Simulation summary

rhombohedral Fe₃IrSc₂ (R3̄m), nickel substituting for iron (Ni_Fe), sublattice concentration 1/12
functional: HSE06
density of states within about 0.4 eV of the Fermi level: 0.315 states/eV per atom
spin polarisation near the Fermi level: -18.58 %
net spin moment of the cell: 26.18 μB
largest spin moment on one atom: 3.013 μB

monoclinic AlInNTi₂ (P2/m), m/n superlattice, m = 1, n = 1
functional: PBEsol
density of states within about 0.4 eV of the Fermi level: 0.521 states/eV per atom

orthorhombic Al₂CoRu (Pmm2), neutral carbon at an interstitial site (Cᵢ), 24-atom host supercell
functional: PBEsol
density of states within about 0.4 eV of the Fermi level: 0.444 states/eV per atom

monoclinic Co₂Ni₂Ru (C2/m)
functional: LDA
density of states within about 0.4 eV of the Fermi level: 1.388 states/eV per atom
spin polarisation near the Fermi level: -31.03 %
largest spin moment on one atom: 1.619 μB

orthorhombic CoHfSi (Pnma), +1.2% (001) biaxial strain
functional: MS-B86bl
density of states within about 0.4 eV of the Fermi level: 0.654 states/eV per atom

orthorhombic FeNbO₆Pb₂ (Amm2), neutral missing oxygen atom (v_O) (next to 2 Fe), 30-atom host supercell
functional: r2SCAN-L
remark: not the ground state
density of states within about 0.4 eV of the Fermi level: 0.226 states/eV per atom
spin polarisation near the Fermi level: -59.81 %
net spin moment of the cell: 11.01 μB
largest spin moment on one atom: 3.597 μB

tetragonal ordered Os₄Al₀.₅Ga₀.₅ (P4/m), m/n superlattice, m = 1, n = 1
functional: r2SCAN
density of states within about 0.4 eV of the Fermi level: 0.917 states/eV per atom

B2 InPd
functional: r2SCAN
remark: doubtful
density of states within about 0.4 eV of the Fermi level: 0.346 states/eV per atom

orthorhombic AuBr₄KRb (Pmmm)
functional: vdW-DF3-opt1
density of states within about 0.4 eV of the Fermi level: 0.282 states/eV per atom
energy of mixing from K2AuBr4 and Rb2AuBr4 in the P4/mmm structure: 0.751 meV/atom

hexagonal GaMg₂ (P6̄2m), lithium substituting for magnesium (Li_Mg) (next to 6 Ga and 6 Mg), sublattice concentration 1/24
functional: PBEsol
density of states within about 0.4 eV of the Fermi level: 0.395 states/eV per atom

monoclinic N₆TiVW₄ (Pm), carbon substituting for nitrogen (C_N) (site 4 of 6), sublattice concentration 1/12
functional: LDA
density of states within about 0.4 eV of the Fermi level: 0.387 states/eV per atom

Ca4Pd2N (I4/mmm), P substituting for N, 1 in 5
functional: HSE12s
density of states within about 0.4 eV of the Fermi level: 0.393 states/eV per atom